First-principles data

Q: What does r2SCAN give for In2Ga7 (P-31m)?
A: The V_zz(In) is -10.5 ×10²¹ V/m², the asymmetry parameter η of the In EFG tensor is 0.00, the abs(C_Q) for In is 196 MHz and the highest nuclear quadrupole resonance frequency of indium is 32.7 MHz.

Q: What does r2SCAN give for Y3Ag4Ge4 (Immm)?
A: The V_zz(Ag) is -3.07 ×10²¹ V/m² and the asymmetry parameter η of the Ag EFG tensor is 0.39.

Task: estimate the r²SCAN+rVV10 result for PbAlBrCl4 (C2/m).
Answer: V_zz(Br) -18.5 ×10²¹ V/m², asymmetry parameter η of the Br EFG tensor 0.40, abs(C_Q) for Br 138 MHz and highest nuclear quadrupole resonance frequency of bromine 70.7 MHz

Q: What does r2SCAN give for Ag3TiF9 (Cc)?
A: The V_zz(Ti) is 2.26 ×10²¹ V/m², the asymmetry parameter η of the Ti EFG tensor is 0.25, the abs(C_Q) for Ti is 13.5 MHz and the highest nuclear quadrupole resonance frequency of titanium is 2.87 MHz.